Li3AlTe3 [C2221]
functional: r²SCAN+rVV10
conventional cell volume: 747.0 Å³
number of atoms in the cell: 28
volume per atom: 26.68 Å³

CaBi(PO4)Cl2 [P-1]
functional: r²SCAN+rVV10
cell volume V (Z = 2): 323.1 Å³
volume per atom: 17.95 Å³

magnesium iodide (MgI₂) [P6₃/mmc]
functional: PBEsol+D3(BJ)
unit cell volume: 230.6 Å³
number of formula units Z: 2
volume per atom: 38.43 Å³

In₂S₂Se [Imm2]
functional: PBEsol
cell volume: 265.9 Å³
number of atoms in the cell: 10
volume per atom: 26.59 Å³

MgZn₃SSe₃ [Cm]
functional: r²SCAN
unit-cell volume: 363.7 Å³
number of formula units Z: 2

VWAsP [Pmn2₁]
functional: r²SCAN
unit cell volume (8 atoms): 119.2 Å³

Zr₅Ni₂Ag [P4̄m2]
functional: PBEsol
cell volume V: 145.2 Å³
number of atoms in the cell: 8
volume per atom: 18.15 Å³

Ti₂Ge [I4/mmm]
functional: HISS
volume of the conventional unit cell (6 atoms): 92.99 Å³
volume per atom: 15.50 Å³

NbSi [Pnma]
functional: r²SCAN-L
volume of the conventional unit cell (Z = 4): 123.2 Å³

BaSr2Sc4O9 [R-3m]
functional: r²SCAN
unit cell volume (hexagonal axes, 48 atoms): 673.3 Å³

CaAu₂GeS₂Se₂ [C2]
functional: PBEsol
unit cell volume (Z = 2): 385.7 Å³

Pb₂TeSe [I4₁/amd]
functional: r²SCAN+rVV10
unit cell volume: 506.4 Å³
number of formula units Z: 4

CoNi [Pm3̄m]
functional: MACE-MPA-0 (machine-learned potential)
unit cell volume (2 atoms): 22.23 Å³
volume per atom: 11.12 Å³

FrRb₂SbTe₄ [I4̄2m]
functional: PET-MAD-S 1.6 (machine-learned potential)
unit cell volume (16 atoms): 733.1 Å³

inverse perovskite Ba₃PbO
functional: revTPSS
conventional cell volume (Z = 1): 163.4 Å³

half-Heusler MnCoSb [F4̄3m]
functional: r²SCAN
volume of the unit cell: 199.9 Å³
number of formula units Z: 4